DFT results

Compound & Symmetry & Functional & Mean spins with what they induce (Fe) [μB] \\
\hline
Ca2FeSbO6 & P21/c & r2SCAN+U & 5 \\